| crystal | symmetry | case | method | κ$_L$,c(300 K) from DFT (r2SCAN) + phonon BTE [W m-1 K-1] |
|---|---|---|---|---|
| monoclinic CdCuScTe$_4$Tl$_2$ | Cm | - | r2SCAN | 0.22 |
| trigonal GaNOZn | P3m1 | temperature: 300, grain: 20 | r2SCAN | 63.13 |